Simulation summary

With AMSET without the carriers' screening of phonons (r2SCAN's bands fitted to HSE06's, with spin-orbit coupling), we obtain for Th3PN3 (R-3) a polar optical phonon (POP) fraction of intrinsic hole scattering at 600 K of 91 %, an AMSET p-type PF_best/PF_worst at 600 K and the optimal doping for the best axis of 3.4, a maximum p-type power factor along the best axis at 600 K from AMSET of 14.8 μW/(cm K²), an AMSET electrical conductivity at 600 K for a hole concentration of 10¹⁹ cm⁻³ of 6 S/cm and a μh (p = 10¹⁹ cm⁻³, 600 K, AMSET) of 3 cm2/V·s.